crystal & space group & system & method & remark & net spin moment [μB/atom] \\
\hline
antiperovskite InY$_{3}$C & - & - & r²SCAN & - & 0.00 \\
ErAuAl$_{4}$Si$_{2}$ & R$\bar{3}$m, No. 166 & - & r²SCAN & 4f moments left out & 0.00 \\
MoTl$_{3}$Br$_{2}$Cl$_{6}$ & P-1 & - & r2SCAN+U+rVV10 & - & 0.00 \\
RhMg$_{3}$Y$_{4}$ & P4/mmm & - & r²SCAN & - & 0.00 \\
Pd$_{2}$Pt$_{3}$Fe$_{5}$ & P4/mmm & - & MGGAC & - & 1.75 \\
inverse weberite MnGaF$_{5}$·2H$_{2}$O & - & - & r2SCAN+U & - & 0.00 \\
CoCs$_{2}$SiO$_{4}$ & Cmc2$_{1}$ & - & r2SCAN+U & - & 0.00 \\
NaRuF6 & R-3 & - & r²SCAN & - & 0.38 \\
D022 Pd$_{3}$Ta & - & - & r²SCAN & - & 0.00 \\
NiPd$_{2}$Cr & I-4m2 & - & PBEsol & - & 0.00 \\
α-O & C2/m & -4.5% biaxial strain in the (100) plane, other dimensions held & rVV10+SOC & - & 1.00 \\
PdRb$_{5}$As$_{2}$ & P6$_{3}$/mmc & - & r2SCAN+rVV10 & - & 0.00 \\
Mn$_{2}$Ra$_{3}$O$_{8}$ & R-3m & - & r2SCAN+U & - & 0.00 \\
AlCaSbO$_{4}$ & Pnma & - & r²SCAN & - & 0.00 \\
half-Heusler CoZrSb & - & - & r²SCAN & - & 0.00 \\
ScBi$_{3}$O$_{6}$ & Ia-3 & - & r²SCAN & - & 0.00 \\
Ta5Fe & Cmmm & - & PBEsol & - & 0.02 \\
rock-salt LuS & Fm-3m & - & r2SCAN+rVV10 & - & 0.00 \\
NiPt$_{2}$Pd$_{2}$Fe$_{3}$ & I4mm & 1 + 1 superlattice & HSE12 & doubtful: the cells may be in different spin or electronic states, so their differences needn't come from the stated change & 1.55 \\
Mn2FeHf3Sb6 & P-31m & - & AM05 & - & 0.87 \\
Co$_{3}$Ta & I4/mmm & on the lattice of TaIr3 & r²SCAN & - & 0.71 \\
Mo$_{5}$Ta$_{3}$ & Immm & - & optB86b-vdW & - & 0.00 \\
NiZrSc$_{3}$ & C2/m & - & r²SCAN & - & 0.12 \\
natrochalcite (Cu$_{2}$NaH$_{3}$S$_{2}$O$_{10}$) & - & - & r²SCAN & - & 0.00 \\